{"formula": "Ga2PdTm", "sg": "Cmcm", "xc": "r2SCAN meta-GGA", "ratio of absorption cross-section to particle volume for a small sphere suspended in water at wavelengths of 400 to 700 nm [μm²/μm³]": 17, "ratio of absorption cross-section to particle volume for a small sphere suspended in water at wavelengths of 700 to 1350 nm [μm²/μm³]": 5.7}
{"formula": "SnSbAs", "sg": "Imm2", "xc": "r²SCAN+rVV10", "ratio of absorption cross-section to particle volume for a small sphere suspended in water at wavelengths of 400 to 700 nm [μm²/μm³]": 7.6, "ratio of absorption cross-section to particle volume for a small sphere suspended in water at wavelengths of 700 to 1350 nm [μm²/μm³]": 2.3}
{"formula": "Pt2LaSb2", "sg": "P4/nmm", "xc": "r2SCAN meta-GGA", "ratio of absorption cross-section to particle volume for a small sphere suspended in water at wavelengths of 400 to 700 nm [μm²/μm³]": 17, "ratio of absorption cross-section to particle volume for a small sphere suspended in water at wavelengths of 700 to 1350 nm [μm²/μm³]": 7.0}
{"formula": "Cu2LaSrSi2", "sg": "P-3m1", "xc": "r2SCAN meta-GGA", "ratio of absorption cross-section to particle volume for a small sphere suspended in water at wavelengths of 400 to 700 nm [μm²/μm³]": 23, "ratio of absorption cross-section to particle volume for a small sphere suspended in water at wavelengths of 700 to 1350 nm [μm²/μm³]": 6.0}
{"formula": "AuAg2Cu", "sg": "P4/nmm", "xc": "r2SCAN meta-GGA", "ratio of absorption cross-section to particle volume for a small sphere suspended in water at wavelengths of 400 to 700 nm [μm²/μm³]": 35, "ratio of absorption cross-section to particle volume for a small sphere suspended in water at wavelengths of 700 to 1350 nm [μm²/μm³]": 0.76}
{"formula": "Zn2RhCa2", "sg": "Immm", "xc": "r2SCAN meta-GGA", "ratio of absorption cross-section to particle volume for a small sphere suspended in water at wavelengths of 400 to 700 nm [μm²/μm³]": 22, "ratio of absorption cross-section to particle volume for a small sphere suspended in water at wavelengths of 700 to 1350 nm [μm²/μm³]": 6.7}
{"formula": "Ir3Nb2Mg", "sg": "P4/mmm", "xc": "r2SCAN meta-GGA", "ratio of absorption cross-section to particle volume for a small sphere suspended in water at wavelengths of 400 to 700 nm [μm²/μm³]": 10, "ratio of absorption cross-section to particle volume for a small sphere suspended in water at wavelengths of 700 to 1350 nm [μm²/μm³]": 5.8}
{"formula": "ScCoSb", "sg": "F-43m", "xc": "r2SCAN meta-GGA", "ratio of absorption cross-section to particle volume for a small sphere suspended in water at wavelengths of 400 to 700 nm [μm²/μm³]": 10, "ratio of absorption cross-section to particle volume for a small sphere suspended in water at wavelengths of 700 to 1350 nm [μm²/μm³]": 9.1}